Calculated properties

[r2SCAN] orthorhombic LiN₃Si₂ (space group Cmc2₁) (remark: signs depend on the cell's orientation): ions' part of the Pockels coefficient (r33) = -0.81 pm/V, ions' part of the Pockels coefficient (r42) = 0.29 pm/V, ions' part of the Pockels coefficient (r23) = 0.29 pm/V, ions' part of the Pockels coefficient (r51) = 0.30 pm/V, ions' part of the Pockels coefficient (r13) = 0.31 pm/V
[PBEsol] melilite-type CoGe₂O₇Sr₂, Ga incorporated on the Co sublattice, substituted fraction x = 1/4 (remark: doubtful: the moment doesn't fit the electron count, so bands are partly filled on this k-mesh): net spin moment of the cell = 8.963 μB, largest spin moment on one atom = 2.391 μB
[TM] tetragonal Mg₄NiRh (space group P4/mmm), (110)-oriented surface, 8.8 Å slab (remark: doubtful: it includes the strain energy of another functional's geometry): surface energy = 1.48 J/m2
[r2SCAN+rVV10] tetragonal NpSb (space group P4/mmm): lowest plasmon = 14.56 eV, sunlight absorbed by an opaque piece = 47 %, daylight through a 10 nm film = 28 %, width of hyperbolic range = 0.00 eV
[r2SCAN] monoclinic ordered In₀.₁₂₅Ga₀.₈₇₅N (space group Cm): isochoric specific heat at 298 K = 0.398 J/(g K)
[r2SCAN+U+rVV10] cubic Br₆Cs₂MnPd (space group Fm3̄m): field gradient Vzz (Cs) = 0.00 ×10²¹ V/m², field gradient Vzz (Mn) = 0.00 ×10²¹ V/m², field gradient Vzz (Pd) = 0.00 ×10²¹ V/m², field gradient Vzz (Br) = 34.4 ×10²¹ V/m², field gradient's asymmetry (Br) = 0.00, quadrupole coupling size (Br) = 257 MHz
[HSE06] tetragonal AlCu₂S₄Sr (space group I4̄2m): calculated band gap = 0.00 eV
[r2SCAN] orthorhombic BaCuS₂ScSe (space group Cmcm), (100)-oriented surface, BaCuS2ScSe termination above BaCuS2ScSe, from the bulk band edges: surface ionization energy = 3.92 eV